{"formula": "SbGaSe2Te", "sg": "Pm", "case": "sheet, 1 layer", "xc": "r2SCAN+D3(BJ)", "energy of cleavage [J m-2]": 0.3}
{"formula": "Mo2Se3Te", "sg": "P2/m", "case": "2D sheet, 2 monolayers", "xc": "HSE06+D3", "energy of cleavage [J m-2]": 0.4}
{"formula": "MoReS3Se", "sg": "Cm", "case": "2D sheet, 1-layer slab", "xc": "r2SCAN+D3(BJ)", "energy of cleavage [J m-2]": 0.5}
{"formula": "InGaSe2", "sg": "P3m1", "case": "2D sheet, 1-layer slab", "xc": "PET-OMat-S+D3(BJ) (machine-learned potential)", "energy of cleavage [J m-2]": 0.3}